## Zr3S (space group P-6m2)
PET-OMAD results
thermal pressure coefficient at 300 K from a machine-learning potential: 2.09 MPa/K

## YAu9 (space group C2/m)
r2SCAN results
bulk modulus: 134 GPa

## K2HgGeSe4 (space group I-42m)
r²SCAN+rVV10 results
mean atomic volume: 27 Å^3/atom

## Cs1 O8 P2 Ta1 (space group P21/m, monoclinic)
r2SCAN results
total magnetic moment per atom: 0.0 μB/atom

## K2 O4 Sc1 Y1 (space group P2/c, monoclinic)
r2SCAN results
ρ: 3.86 g/cm³
decomposition energy (negative if stable): 16 meV per atom
cohesion energy: 5.66 eV/atom

## hexagonal GaTe (space group P63/mmc)
r²SCAN+rVV10 results
total magnetic moment per atom: 0.0 μB/atom

## Au1 La2 (space group Cmc21, orthorhombic)
r2SCAN results
ρ: 8.21 g/cm³
decomposition energy (negative if stable): 34 meV per atom
cohesion energy: 4.36 eV/atom
total density of states (TDOS) at EF: 1.01 per eV per atom

## ThOTe (space group P4/nmm)
r²SCAN+rVV10 results
ρ: 9.58 g/cm³
decomposition energy (negative if stable): -97 meV per atom
cohesion energy: 6.84 eV/atom
experiment: density 9.72 g/cm³ (PbFCl type, X-ray density, X-ray diffraction)